Simulation summary

- AgAuIn₂Bi₂ (F222, #22): DFT-HSE06 (remark: doubtful: it relaxed to a cell whose proportions differ from the given one's by over 8%) cell volume V 601.2 Å³, number of formula units Z 4, volume per atom 25.05 Å³
- As₂SeTe₂ (R3m, #160): PET-OMAD-S+D3(BJ) (machine-learned potential) volume of the unit cell (hexagonal axes, 15 atoms) 358.8 Å³
- Ba₂Sr₄As₃F₂ (I4/mmm, #139): r2SCAN+rVV10 unit cell volume 619.7 Å³, number of atoms in the cell 22
- Cr₈MgGa (P1̄, #2): MACE-MPA-0 (machine-learned potential) volume of the unit cell (10 atoms) 126.9 Å³
- Mn₃Zn₂Ge₅ (Cmcm, #63): DFT-r2SCAN conventional cell volume 1397 Å³, number of formula units Z 8
- AlB₃N₂Sb₂ (Pmm2, #25): rVV10 cell volume V (8 atoms) 141.9 Å³, volume per atom 17.74 Å³
- La₂Ni₅Si₃ (Ibam, #72): DFT-r2SCAN unit cell volume 638.4 Å³, number of formula units Z 4
- La7HgBr12 (R-3): r2SCAN+rVV10 unit cell volume (hexagonal axes, 60 atoms) 2032 Å³
- Be₃Al₂GeSe₄ (C2, #5): r2SCAN+rVV10 unit cell volume (20 atoms) 390.2 Å³
- fcc lanthanum trihydride: DFT-r2SCAN unit cell volume 173.1 Å³, number of formula units Z 4
- W₂Al (P3̄m1, #164): DFT-HSE06 cell volume V (Z = 1) 46.24 Å³, volume per atom 15.41 Å³
- Cs₅LiY₆Se₁₂ (P321, #150): r2SCAN+rVV10 cell volume (48 atoms) 1515 Å³, volume per atom 31.57 Å³
- Ti₃RuPt₂Si₃ (P3m1, #156): DFT-r2SCAN unit cell volume 152.4 Å³, number of atoms in the cell 9
- Zn₃W₃O₈ (R3m, #160): DFT-r2SCAN cell volume V (hexagonal axes, 42 atoms) 465.8 Å³
- Mg₄SnGe₃N₈ (P1, #1): DFT-r2SCAN volume of the conventional unit cell 196.2 Å³, number of formula units Z 1
- BeMgCd₂Te₄ (Cm, #8): AM05 volume of the conventional unit cell (Z = 2) 496.8 Å³